- Ca8IrAu2 [Cm]: r2SCAN plasma energy 2.38 eV, r.m.s. Fermi speed 3.80 ×10⁵ m/s, ρ$_0$ × λ 35.5 ×10⁻¹⁶ Ω m², smallest principal plasma frequency 1.84 eV, maximum Drude plasma frequency 2.63 eV, best-axis ρλ 29.9 ×10⁻¹⁶ Ω m²
- cubic titanium manganese nitride Ti$_3$Mn$_3$N [Fd$\bar{3}$m]: PBEsol modulus of rigidity 127 GPa, Young modulus 322 GPa
- PaAs(100)/InGaP$_2$(001) [zincblende (100)] interface: r²SCAN+rVV10 minimum distance across the interface d$_{min}$ 2.81 Å, interfacial dipole -0.96 eV
- triclinic PtSi$_3$P$_2$ [P1]: HSE06 + spin-orbit coupling intrinsic thermopower at 600 K -211 uV/K, intrinsic thermopower at 900 K -182 uV/K